compound, symmetry, method, remark, result
GeC4F4, P2_12_12, r2SCAN+rVV10, -, cell volume (Z = 2) 198.4 Å³; volume per atom 11.02 Å³
BiRh2La2, P6_3/mmc, DFT-r2SCAN, -, cell volume (10 atoms) 276.0 Å³
MoZrN, P4/nmm, DFT-HSE06, -, unit cell volume 79.51 Å³; number of atoms in the cell 6
AuCo2Fe2Ti, Imm2, DFT-r2SCAN, doubtful, conventional cell volume (12 atoms) 156.7 Å³; volume per atom 13.06 Å³